DFT results

Sr₃Cu₄Au₂ (C2/m) by r2SCAN meta-GGA => electron occupation of the 3d subshell per copper atom 9.9, DOS-weighted average of E − EF over occupied Cu 3d states -2.79 eV, electron occupation of the 5d subshell per gold atom 9.8, DOS-weighted average of E − EF over occupied Au 5d states -4.97 eV
NaBrO₂·3H₂O (P-1) by r2SCAN+rVV10 => phonon cutoff frequency 3579 cm-1, highest zone-centre LO frequency 3579 cm-1, average phonon frequency ⟨ω⟩ 950 cm-1, first-moment Debye temperature 1822 K, width of the largest phonon bandgap 1556 cm-1, zero-point energy 176.6 meV/atom
Sc₃Mg₂Ru (Cmmm) by r2SCAN meta-GGA => bulk modulus K 67 GPa
Sn3P4 (P-43m) by r2SCAN meta-GGA => shear modulus of elasticity 32 GPa, modulus of elasticity 78 GPa